Simulation summary

We ran HSE06 with r2SCAN's spin-orbit shift on 1L-PtTeSe/1L-ZrS2 and found that its calculated band gap Eg of ZrS2 is 1.98 eV and its calculated band gap Eg of PtTeSe is 1.13 eV. When Hf2ZrNiPd3As4 (Pm, no. 6) is calculated with r2SCAN + SOC (remark: The undoped crystal's own electrons and holes change the coefficient by 10 μV/K or more up to 10²⁰ per cm³ at 300 K, up to 10²¹ at 600 K and up to 10²¹ at 900 K, and the second set's often at heavier doping and lower temperature too. Those values, of which some even have their sign reversed, hang on the overlap, and on giving electrons and holes the same relaxation time. r2SCAN can close a real gap. HSE06 gives these bands no gap), the undoped σ/τ along the least conducting axis at 300 K is 6.4 ×10¹⁸ per Ω m s, the undoped σ/τ along the least conducting axis at 600 K is 7.4 ×10¹⁸ per Ω m s and the undoped σ/τ along the least conducting axis at 900 K is 9.2 ×10¹⁸ per Ω m s. We ran r2SCAN+rVV10 on Sr2Pd (C2/m) and found that its 450 nm reflectance is 41 %, its 550 nm reflectance is 51 %, its 633 nm reflectance is 59 % and its 650 nm reflectance is 59 %. We ran HSE06 on K2AtCl (R-3m, no. 166) and found that its calculated direct band gap is 3.99 eV, its calculated fundamental gap including spin–orbit effects is 3.07 eV and its calculated smallest direct gap including spin–orbit coupling (SOC) is 3.07 eV. When TiVMnCo (F-43m, no. 216) is calculated with r2SCAN, the magnetic moment per atom is 0.27 μB per atom. When ScHf3Zn4 (Pmmm, no. 47) is calculated with r2SCAN, the bare conduction-electron plasma energy Ep is 3.03 eV, the lowest principal unscreened plasma frequency is 2.67 eV, the lowest plasmon frequency is 14.92 eV, the total solar absorptance of an opaque surface is 46 %, the visible light transmission (VLT) through a 10 nm film is 19 % and the hyperbolic bandwidth is 0.00 eV. When AgAu5Ga (P4/mmm, no. 123) is calculated with r2SCAN, the distance between the nearest gold and gallium atoms is 2.62 Å and the distance between the nearest silver and gold atoms is 2.93 Å. When holes in Nb2NiRuSn2 (I-42d) is calculated with HSE06 + SOC, the 300 K Seebeck coefficient when doped to 1e+18 carriers per cubic centimeter is 422 uV/K, the 300 K Seebeck coefficient when doped to 1e+19 carriers per cubic centimeter is 235 uV/K, the 300 K Seebeck coefficient when doped to 1e+20 carriers per cubic centimeter is 123 uV/K and the 300 K Seebeck coefficient when doped to 1e+21 carriers per cubic centimeter is 91 uV/K. When neutral Li_i in Hf2TiV2Se10 (P-3m1, no. 164) (45-atom cell, from the pure elements) is calculated with TM (remark: doubtful: it includes the strain energy of another functional's geometry), the energy of formation is -1.82 eV. When a Mo2GaC(10-10) contact on CdSnAs2(101) is calculated with r2SCAN+rVV10 with HSE06 band edges (remark: this method failed a lab check: a barrier's change between two metals on one substrate), the Schottky barrier to the conduction band is -0.08 eV and the Schottky barrier to the valence band is 0.27 eV. We ran r2SCAN on La12Ir6Sn (Im-3, no. 204) and found that its lanthanum electric field gradient (Vzz) is -8.22 ×10²¹ V/m², its η of the EFG at La is 0.85, its magnitude of the La quadrupole coupling constant is 41.0 MHz, its position of the highest-frequency peak in the lanthanum NQR spectrum is 8.10 MHz and its tin electric field gradient (Vzz) is 0.00 ×10²¹ V/m². We ran HSE06 + SOC on free holes in Ca2MgBiSb (Cmc21, no. 36) and found that its 600 K Seebeck coefficient when doped to 1e+18 carriers per cubic centimeter is 276 uV/K, its 600 K Seebeck coefficient when doped to 1e+19 carriers per cubic centimeter is 218 uV/K and its 600 K Seebeck coefficient when doped to 1e+20 carriers per cubic centimeter is 98 uV/K.